DFT results

Calculations on trigonal In$_3$AsSe$_3$ [P3m1] with derived from a calculation of effective masses (r2SCAN on HSE06+D3's structure, without spin-orbit coupling) yield a mean electron mass within the layers in r2SCAN of 0.10 mₑ. With derived from a calculation of effective masses (r2SCAN on HSE06+D3's structure, without spin-orbit coupling), we obtain for monoclinic ZrHg$_3$Se$_2$Cl$_6$ [P2$_1$/c] a mean electron mass within the layers in r2SCAN of 0.99 mₑ. With derived from a calculation of effective masses (r2SCAN on HSE06+D3's structure, without spin-orbit coupling), we obtain for orthorhombic Ga$_3$SbSe$_2$Br$_2$ [Imm2] a mean electron mass within the layers in r2SCAN of 0.24 mₑ.